DFT results

trigonal V2SSe2 (P-3m1) by LDA (VWN) (remark: another spin order may be lower) => total spin moment 3.83 μB/formula unit
orthorhombic InCo2Y2 (Immm) by BEEF-vdW => total spin moment 0.75 μB/formula unit